| compound | symmetry | method | result |
|---|---|---|---|
| InCu$_{2}$PSe$_{4}$ | I$\bar{4}$2m, No. 121 | r2SCAN+D4+SOC | cell volume 377.6 Å³; number of formula units Z 2 |
| Ru$_{8}$GeSi$_{7}$ | Cm, No. 8 | DFT (PBEsol) | volume of the conventional unit cell 430.1 Å³; number of atoms in the cell 32; volume per atom 13.44 Å³ |